formula & space group & method & mean Bader charge on copper atoms [e] & mean Bader charge on magnesium atoms [e] & mean Bader charge on zinc atoms [e] & mean Bader charge on fluorine atoms [e] \\
\hline
CuMgZnF$_{6}$ & P4$_{2}$nm & r²SCAN+U & 1.48 & 1.80 & 1.53 & -0.80 \\